Simulation summary

TlAcTeO₆ (P-31c) by r2SCAN => O-site Vzz 9.89 ×10²¹ V/m², (Vxx − Vyy)/Vzz at the O site 0.79, modulus of the oxygen nuclear quadrupole coupling e²Qq/h 6.12 MHz, highest nuclear quadrupole resonance frequency of oxygen 1.68 MHz
ordered Hf₀.₅Zr₀.₅O₂ (Pc), La_Zr-Y_Hf, alloy in an ordered configuration by r2SCAN (remark: the host may rearrange around La_Zr–Y_Hf(+2); the host may rearrange around La_Zr(+1); the host may rearrange around Y_Hf(+1)) => binding energy of the complex for La_Zr⁺¹ + Y_Hf⁺¹ -> (La_Zr–Y_Hf)⁺² (energy cost of separating the pair) 0.40 eV
BaCaPd₂Zn₂ (P-3m1) by r2SCAN => B0 54 GPa
RbVO₃ (rubidium metavanadate) (Pbcm), (1 0 0) facet, terminated by Rb over O by r2SCAN => perpendicular relaxation of the outermost rubidium atoms away from the slab's central plane -0.35 Å